DFT results

HSE06+D3(BJ) predicts that triclinic CdHg5S4Se2 [P1] has a volume of the unit cell (12 atoms) of 281.4 Å³. r²SCAN predicts that hexagonal Ti4AlGeN2 [P-6m2] has a volume of the unit cell (Z = 1) of 103.1 Å³ and a volume per atom of 12.89 Å³. HSE06 predicts that trigonal In5AlN3P3 [P3m1] has a volume of the unit cell of 231.7 Å³ and a number of formula units Z of 1. GGA-PBEsol gives rhombohedral NaInO2 [R-3m] a volume of the unit cell (hexagonal axes, 12 atoms) of 149.5 Å³. GFN1-xTB (tight binding) gives orthorhombic Si4GeSn3 [Cmm2] (remark: doubtful: this method may have relaxed the cell to another structure than the given one) a volume of the unit cell of 395.3 Å³ and a number of formula units Z of 2. B1WC predicts that tetragonal Mg2SiGeP4 [I-4] has a volume of the unit cell of 336.7 Å³ and a number of atoms in the cell of 16. r²SCAN gives monoclinic GeC [Cm] a volume of the unit cell (20 atoms) of 240.5 Å³. r2SCANh gives triclinic PbMg7Zn24O32 [P1] a volume of the unit cell of 764.8 Å³ and a number of atoms in the cell of 64. r²SCAN predicts that tetragonal CeAlGeO [P4/nmm] has a volume of the unit cell of 150.8 Å³, a number of atoms in the cell of 8 and a volume per atom of 18.85 Å³. r²SCAN gives Sc2HfAu [P4/mmm] a volume of the unit cell (4 atoms) of 85.40 Å³ and a volume per atom of 21.35 Å³. PET-MAD-S 1.6 (machine-learned potential) predicts that monoclinic GaAl5N6 [Cm] has a volume of the unit cell (Z = 2) of 253.9 Å³. GGA-PBE predicts that TiTa [Cmmm] has a volume of the unit cell (Z = 2) of 70.67 Å³ and a volume per atom of 17.67 Å³. GGA-PBEsol predicts that rhombohedral Sr2CoGe [R3m] has a volume of the unit cell (hexagonal axes) of 357.8 Å³, a number of formula units Z of 3 and a volume per atom of 29.81 Å³. GGA-PBEsol gives Pb5CdSe6 [C2/m] a volume of the unit cell of 657.8 Å³ and a number of formula units Z of 2. GGA-PBE gives rhombohedral GaAlP2 [R3m] a volume of the unit cell (hexagonal axes) of 253.4 Å³ and a number of formula units Z of 3. r2SCAN+rVV10 predicts that rhombohedral LiInGaGeSb [R3m] has a volume of the unit cell (hexagonal axes, Z = 3) of 361.2 Å³ and a volume per atom of 24.08 Å³. PBE+D3(BJ) predicts that trigonal CdZnO2 [P3m1] has a volume of the unit cell of 56.85 Å³, a number of atoms in the cell of 4 and a volume per atom of 14.21 Å³. HSE06 predicts that orthorhombic Cs2MgMnAg2S4 [C222] has a volume of the unit cell (Z = 2) of 560.7 Å³ and a volume per atom of 28.03 Å³. r²SCAN predicts that hexagonal Ta2ReAl3 [P6_3/mmc] has a volume of the unit cell of 186.7 Å³ and a number of formula units Z of 2. GGA-PBEsol gives tetragonal TiTaNbMn3 [I4/mmm] a volume of the unit cell (24 atoms) of 323.5 Å³ and a volume per atom of 13.48 Å³. MACE-MPA-0 (machine-learned potential) gives orthorhombic Sr2Ni2Si5Ge [Amm2] a volume of the unit cell of 355.6 Å³ and a number of formula units Z of 2. GGA-PBEsol gives tetragonal Ta5Mo4Co [P4/mmm] a volume of the unit cell (Z = 1) of 158.6 Å³. GGA-PBEsol gives rhombohedral Mg2Zn3S4Se [R3m] a volume of the unit cell (hexagonal axes) of 634.5 Å³ and a number of formula units Z of 3. r²SCAN gives tetragonal Ta2Os3IrZn2 [P-4m2] a volume of the unit cell of 118.4 Å³, a number of atoms in the cell of 8 and a volume per atom of 14.80 Å³.